r2SCAN meta-GGA predicts that tetragonal CaZnAl3 (#107) has an electrons per atom (filled shells, Zn 3d) of 9.9, a band centre from the Fermi level (filled shells, Zn 3d) of -7.82 eV, an electrons per atom (filled shells, Al 3p) of 2.6 and a band centre from the Fermi level (filled shells, Al 3p) of -3.16 eV.
r2SCAN meta-GGA gives rhombohedral Rb2Li2PuO6 (#166) a site moments (Pu) of 0.06 μB.
r2SCAN with HSE06 band edges gives the Si_V defect in tetragonal AgZnVO4 (#82) (remark: further charges may be stable) a zero phonon line (electron capture at charge 0) of 2.35 eV, a relaxation energy (electron capture at charge 0) of 0.80 eV, a mean phonon energy (electron capture at charge 0) of 47 meV, a classical barrier to nonradiative capture (electron capture at charge 0) of 0.76 eV, an emission peak if radiative (electron capture at charge 0) of 1.56 eV and an emission width at 300 K (electron capture at charge 0) of 0.54 eV.
r2SCAN+rVV10 gives trigonal InPuSnBr6 (#163) a volume of 36.9 Å³/atom.
r2SCAN meta-GGA gives rhombohedral CoNi (#166) a colour CIELAB (L*) of 84, a colour CIELAB (a*) of 2, a colour CIELAB (b*) of 1 and a colour CIELAB (C*) of 2.
r2SCAN+U predicts that triclinic BaV(PO4)2 (#2) has a volume of 13.2 Å³/atom.
r2SCAN meta-GGA predicts that hexagonal TmMgGa (#189) (remark: 4f moments left out) has a magnetic moment of 0.00 μB/atom.
r2SCAN meta-GGA gives tetragonal ZnBeS2 (#122) (600 K) a frequency below which heat is carried (50%) of 56 cm-1 and a frequency below which heat is carried (90%) of 107 cm-1.
r2SCAN+rVV10 predicts that monoclinic RbLiPuS3 (#11) has a nearest neighbours (Li–S) of 2.41 Å, a nearest neighbours (Pu–S) of 2.60 Å and a nearest neighbours (Rb–S) of 3.40 Å.
r2SCAN+U predicts that cubic quadruple perovskite CaMn7O12 has a reflectance (450 nm) of 14 %, a reflectance (550 nm) of 14 %, a reflectance (633 nm) of 14 % and a reflectance (650 nm) of 15 %.
MN15-L gives trigonal Pt3ZrTeSe7 (#156) (at a pressure of 1 GPa) a density of states within about 0.4 eV of the Fermi level of 0.257 states/eV per atom.
HSE06 hybrid DFT gives monoclinic zirconium triselenide (ZrSe3) (#11) a formation energy of -1.23 eV/atom.